{"compound": "La2ZnIrO6", "space_group": "R-3", "method": "r²SCAN", "depth of the other spin channel's band edge below the valence band maximum [eV]": 0.13, "E_CBM(opposite spin) − E_CBM [eV]": 2.21}
{"compound": "monoclinic lithium iron oxide Li₂₁Fe₄O₁₆", "space_group": "C2, monoclinic", "method": "r²SCAN+U", "depth of the other spin channel's band edge below the valence band maximum [eV]": 1.11, "E_CBM(opposite spin) − E_CBM [eV]": 1.27}
{"compound": "hexagonal Na₃LaMn₃O₃(AsO₄)₃", "space_group": "P6₃/m, hexagonal", "method": "r²SCAN+U", "depth of the other spin channel's band edge below the valence band maximum [eV]": 1.43, "E_CBM(opposite spin) − E_CBM [eV]": 1.41}
{"compound": "rhombohedral sodium magnesium neptunium nitride Na₄MgNp₃N₈", "space_group": "R3̄m, rhombohedral", "method": "r²SCAN", "depth of the other spin channel's band edge below the valence band maximum [eV]": 0.10, "E_CBM(opposite spin) − E_CBM [eV]": 0.16}
{"compound": "KPuSn2Cl8", "space_group": "P-1", "method": "r²SCAN+U", "depth of the other spin channel's band edge below the valence band maximum [eV]": 0.42, "E_CBM(opposite spin) − E_CBM [eV]": 1.40}
{"compound": "Li2MnTi2S6", "space_group": "C2/m", "method": "r²SCAN", "depth of the other spin channel's band edge below the valence band maximum [eV]": 0.69, "E_CBM(opposite spin) − E_CBM [eV]": 0.14}
{"compound": "rhombohedral yttrium rhenium oxide Y₆ReO₁₂", "space_group": "R3̄, rhombohedral", "method": "r²SCAN", "depth of the other spin channel's band edge below the valence band maximum [eV]": 1.89, "E_CBM(opposite spin) − E_CBM [eV]": 0.33}
{"compound": "rhombohedral calcium magnesium neptunium oxide CaMg₂NpO₆", "space_group": "R3, rhombohedral", "method": "r²SCAN+U", "depth of the other spin channel's band edge below the valence band maximum [eV]": 0.10, "E_CBM(opposite spin) − E_CBM [eV]": 0.15}